## La4CaSi3O13 (P63, #173), T = 300 K
r2SCAN meta-GGA results
a-axis phonon thermal conductivity κph: 1.9 W/m·K
lattice thermal conductivity κl in the b direction: 1.9 W/m·K
κL,c: 1.8 W/m·K
measured: La4CaSi3O13 (P63/m): thermal conductivity 1.9 W/(m K) (single crystal, along a), thermal conductivity 1.9 W/(m K) (single crystal, along c)

## PtMn2Se6 (C2/m, #12), T = 600 K
r2SCAN+rVV10 results
a-axis phonon thermal conductivity κph: 4.6 W/m·K
lattice thermal conductivity κl in the b direction: 14 W/m·K
κL,c: 3.4 W/m·K

## Ga2Mg2SeS4 (P-3m1, #164), T = 300 K
r2SCAN+rVV10 results
a-axis phonon thermal conductivity κph: 13 W/m·K
lattice thermal conductivity κl in the b direction: 13 W/m·K
κL,c: 1.4 W/m·K

## CrMn3S6 (R-3, #148), T = 600 K
r2SCAN meta-GGA results
remark: metallic, and in good metals electrons carry most of the heat; the lattice part leaves out scattering by electrons, so may be too high
a-axis phonon thermal conductivity κph: 1.4 W/m·K
lattice thermal conductivity κl in the b direction: 1.4 W/m·K
κL,c: 1.3 W/m·K